Calculated properties

| Crystal | Space group | Theory | Result |
|---|---|---|---|
| trigonal Ti5AlC3H | P3m1 | r2SCAN+rVV10 | cell volume V (Z = 1) 115.0 Å³ |
| monoclinic ordered Ta0.5Nb0.5W | Pm | PET-OMAD-S (machine-learned potential) | cell volume V (4 atoms) 66.14 Å³ |
| tetragonal ordered CuGa0.5Al0.5Te2 | I-4 | HSE06+D3 | cell volume V (16 atoms) 420.3 Å³; volume per atom 26.27 Å³ |
| Ag12CuAu | Cmmm | GGA-PBEsol | cell volume V (28 atoms) 455.9 Å³ |
| NbN | Fm-3m | r²SCAN | cell volume V 88.08 Å³; number of atoms in the cell 8 |
| tetragonal CuIn3P2S2 | P-4m2 | r²SCAN | cell volume V 187.4 Å³; number of formula units Z 1; volume per atom 23.43 Å³ |
| monoclinic Sn9As6OSe2 | Cm | r²SCAN | cell volume V (Z = 2) 907.9 Å³ |
| trigonal Mg3Zn3Se5Te | P3m1 | B3PW91 | cell volume V 310.0 Å³; number of formula units Z 1; volume per atom 25.83 Å³ |
| monoclinic SrCoAs2O7 | P21/c | r2SCAN+U | cell volume V (Z = 4) 608.1 Å³ |
| monoclinic RbKOsO2F4 | Cm | HSE | cell volume V 296.0 Å³; number of formula units Z 2 |
| L10 PdCu | - | HSE | cell volume V (Z = 1) 27.03 Å³ |
| BaPb3 | Pm-3m | GGA-PBEsol | cell volume V 126.6 Å³; number of atoms in the cell 4 |
| triclinic KYGe2Cl8 | P-1 | r2SCAN+rVV10 | cell volume V (Z = 1) 346.8 Å³ |
| trigonal SnSi5 | P3m1 | optB88-vdW | cell volume V (6 atoms) 136.9 Å³ |
| Mg2AlGaAs2O2 | Pc | HSE | cell volume V 267.9 Å³; number of atoms in the cell 16 |
| monoclinic zirconium germanate (ZrGeO4) | C2/m | MACE-MPA-0 (machine-learned potential) | cell volume V (Z = 4) 323.1 Å³ |
| orthorhombic MgCu2GeTe4 | Pmm2 | PET-OMat-S (machine-learned potential) | cell volume V 233.8 Å³; number of atoms in the cell 8 |
| cubic ordered Ba0.5Sr0.5Hf0.5Ti0.5O3 | F-43m | TPSS | cell volume V 534.6 Å³; number of atoms in the cell 40 |
| trigonal HfSSe | P3m1 | rVV10 | cell volume V 289.1 Å³; number of atoms in the cell 12 |
| trigonal Sc6Sn2O | P-3m1 | r²SCAN | cell volume V (9 atoms) 178.4 Å³ |
| rhombohedral ordered PdSe0.75S1.25 | R3 | GGA-PBEsol | cell volume V (hexagonal axes, 36 atoms) 640.3 Å³ |
| orthorhombic Ti2RuAl5 | Cmmm | r²SCAN | cell volume V (16 atoms) 240.8 Å³ |
| trigonal Zr5VC6 | P-3m1 | PET-OMat-S (machine-learned potential) | cell volume V (12 atoms) 148.1 Å³ |
| hexagonal SiCO4 | P63mc | SevenNet-0 (machine-learned potential) | cell volume V 164.3 Å³; number of atoms in the cell 12 |